Crystal	Space group	System	Theory	Result	experiment
Ge5SiN8	I-4	+2.25% shear strain between [100] and [001]	HSE06@PBE	calculated band gap 3.3 eV	-
TaPO2N2	C2/c	-	r²SCAN+rVV10	density ρ 7.45 g/cm^3; E_coh per atom 6.36 eV atom⁻¹	-
BePO2N	#9	-	r²SCAN+rVV10	density ρ 2.84 g/cm^3; decomposition energy (negative if stable) -18 meV/atom; E_coh per atom 5.71 eV atom⁻¹	-
KAuBr2	P21/c	-	r²SCAN+rVV10	density ρ 5.38 g/cm^3; E_coh per atom 2.95 eV atom⁻¹	-
PbZn5P2Br6	#6	-	HSE06	calculated smallest direct band-gap energy Eg,dir 2.71 eV	-
Y3Mn2N5	#71	-	r2SCAN	net magnetization 0.0 Bohr magnetons per atom	-
AgTaO3	#148	-	r2SCAN	density ρ 8.23 g/cm^3; decomposition energy (negative if stable) 23 meV/atom; E_coh per atom 6.08 eV atom⁻¹	AgTaO3 (perovskite type): density 9.244 g/cm³ (X-ray cell volume)
CuIn5Se8	#111	-	r²SCAN+rVV10	bulk modulus B0 37 GPa	-
PbMgSe2	#166	-	PBEsol	frequency of the lowest Γ-point optical mode (negative values denote imaginary frequencies) 66.79 1/cm; average κL at 300 K 1.601 W m⁻¹ K⁻¹; lattice contribution to the thermal conductivity normal to the c axis at 300 K 1.481 W m⁻¹ K⁻¹; lattice thermal conductivity κL along c at 300 K 1.842 W m⁻¹ K⁻¹; isotopically pure lattice thermal conductivity κ_pure at 300 K, averaged over x, y and z 1.611 W m⁻¹ K⁻¹	-
ordered K0.5Li0.5O	#194	-	the learned potential PET-MAD, at its own relaxed structure and not DFT's	equilibrium volume predicted by a machine-learned interatomic potential 12.65 A^3/atom; E_f (MLIP energies, MLIP-relaxed geometries) -1.334 eV atom⁻¹; MLIP energy above competing phases (MLIP-relaxed structures) 47 meV/atom	-
LuAg2In	Fm-3m	-	r2SCAN	phonon-limited resistivity at 300 K along the most conductive direction (r2SCAN) 18.13 μΩ·cm; ratio of the largest to the smallest principal resistivity calculated with r2SCAN 1; phonon-limited resistivity at 77 K from the Ziman formula (r2SCAN) 4.02 μΩ·cm; phonon-limited (1/ρ)(dρ/dT) at T = 300 K from r2SCAN 0.341 % per K; Drude relaxation time at 300 K (r2SCAN) 10.2 fs; plasma energy ħω_p (r2SCAN) 5.16 eV	-
FePdGe2	#11	-	r2SCAN	largest atom-resolved magnetic moment 1.94 Bohr magnetons; magnetic polarization J 0.00 T; magnitude of the spin polarisation P at the Fermi energy 0.0 %; FM stabilisation energy against the most favourable competing order -81 meV per magnetic atom	-
CaAl2Se4	Cccm	-	r²SCAN's bands and phonons, by Fröhlich's formula	Fröhlich coupling constant α of the more strongly coupled carrier (r2SCAN phonons) 1.7	-
Gd5Mn2O12	C2/m	-	PBE	largest atom-resolved magnetic moment 6.80 Bohr magnetons; magnetic polarization J 1.20 T; magnitude of the spin polarisation P at the Fermi energy 100 %; FM stabilisation energy against the most favourable competing order -2 meV per magnetic atom	-
TiPdAs	P-62m	-	r2SCAN	bulk modulus B0 151 GPa	-
LiAgZr2F11	#12	-	r2SCAN	largest atom-resolved magnetic moment 0.62 Bohr magnetons; magnetic polarization J 0.00 T; FM stabilisation energy against the most favourable competing order -7 meV per magnetic atom	-
GaCrO3	#161	-	r²SCAN+rVV10	density ρ 5.85 g/cm^3; decomposition energy (negative if stable) 20 meV/atom; E_coh per atom 5.36 eV atom⁻¹	-
SrAlGeH	#156	+2% biaxial strain in the (0001) plane	PBEsol	bulk modulus B0 45 GPa	-
Pb3ScCl9	#148	-	a learned potential, harmonic, on a structure that the potential relaxed and DFT didn't	MLIP-predicted lowest ω_opt(Γ) (< 0 if imaginary) -14 1/cm; highest Γ-point phonon frequency without LO-TO splitting (machine-learning potential) 316 1/cm; minimum phonon frequency over cell-doubling q-points with a machine-learned interatomic potential (negative values denote imaginary frequencies) -20 1/cm; MLIP minimum phonon frequency ω_min (negative if imaginary, otherwise 0) -20 1/cm; maximum phonon frequency (machine-learning potential) 357 1/cm	-
zincblende AlP	-	+1% biaxial strain in the (001) plane	PET-OMat-S (machine-learned potential)	energy difference ΔE with respect to the unstrained lattice 1.591 meV/atom; average in-plane stress (tensile positive) 1.223 GPa	-
K3Ag3Bi2	R-3m	-	r²SCAN+rVV10	net magnetization 0.0 Bohr magnetons per atom	-
AuScS2	R-3m	-	an optimally tuned hybrid (PBE-based, with a spin-orbit correction)	calculated difference between the minimum direct gap and the fundamental gap with the optimally tuned hybrid functional 1.03 eV	-
LiAgF2	#194	-	PBEsol	average volume per atom 11 A^3/atom	-
NdZn	Pm-3m	-	PET-OMat, quasi-harmonic to first order (on a structure that the potential relaxed and DFT didn't)	orientationally averaged coefficient of linear thermal expansion α at 300 K from a machine-learned interatomic potential 15.1 ×10⁻⁶ K⁻¹; mean linear thermal expansion coefficient from 300 to 1000 K predicted by a machine-learning potential 15.3 ×10⁻⁶ K⁻¹; Grüneisen γ (300 K, ML potential) 1.41; linear thermal expansion coefficient along the a axis at 300 K from a machine-learning potential 15.1 ×10⁻⁶ K⁻¹; b-axis CTE at 300 K (ML potential) 15.1 ×10⁻⁶ K⁻¹; coefficient of linear thermal expansion parallel to c at 300 K (machine learning force field) 15.1 ×10⁻⁶ K⁻¹	-